First-principles data

crystal & symmetry & system & theory & result \\
\hline
Sb$_{2}$S$_{3}$ (100)/hexagonal Si$_{3}$N$_{4}$ (10$\bar{1}$0) & - & - & r2SCAN+rVV10 & interfacial work of separation 0.87 J/m²; shortest nearest-neighbor distance across the interface 2.05 Å; potential step due to the interface dipole -1.78 eV \\
AgOCN & P21/m & holes & r2SCAN with spin–orbit coupling & maximum power factor divided by relaxation time at 300 K 15 ×10¹⁰ W/(m K² s); maximum power factor divided by relaxation time at 600 K 33 ×10¹⁰ W/(m K² s); maximum power factor divided by relaxation time at 900 K 47 ×10¹⁰ W/(m K² s) \\
C$_{18}$H$_{12}$BrN$_{5}$O & P$\bar{1}$, #2 & - & r2SCAN+rVV10 & conduction-band effective mass 10.00 mₑ \\
Ce$_{2}$Br$_{5}$ & P2$_{1}$/m, #11 & - & r2SCAN+U & elastic stiffness constant C$_{44}$ 18.3 GPa; elastic stiffness constant C$_{55}$ 15.0 GPa; elastic stiffness constant C$_{66}$ 14.6 GPa; elastic stiffness constant C$_{15}$ -3.7 GPa; elastic stiffness constant C$_{25}$ -2.6 GPa; elastic stiffness constant C$_{35}$ -8.8 GPa \\